Simulation summary

formula	symmetry	functional	directionally averaged Drude plasma energy [eV]
LiCu2Sb	I4/mmm	r2SCAN, from the Fermi surface	3.45
Hf3SnC	Cmcm	r2SCAN, from the Fermi surface	3.89
PtHg4	Im-3m	r2SCAN, from the Fermi surface	3.33
LaNi2Al3	Cmcm	r2SCAN, from the Fermi surface	3.22
Mg2AlC	R-3m	r2SCAN, from the Fermi surface	4.50
TiTaN2	R-3m	r2SCAN, from the Fermi surface	8.95
ZrPt	Cmcm	r2SCAN, from the Fermi surface	3.89
CuAuTe	Pnma	r2SCAN, from the Fermi surface	2.04
Zr2TiPd	Cmcm	r2SCAN, from the Fermi surface	2.25